First-principles data

- Rb₃TlU₂Te₆ in C2/m: r2SCAN+rVV10 electron effective mass 39.00 m₀
- Hf₄N in Cmmm: HSE12s average DOS within approximately ±0.2 eV of the Fermi level 0.289 states/eV per atom
- LiAl2TaO6 in R-3: MACE-MPA-0 (machine-learned potential) formation energy from the elements -2.90 eV atom⁻¹
- Sr₂Mg₃Au₆ in R3̄c: r2SCAN magnitude of e²qQ/h at the Mg site 7.48 MHz, highest zero-field quadrupole resonance frequency of the Mg nuclei 2.04 MHz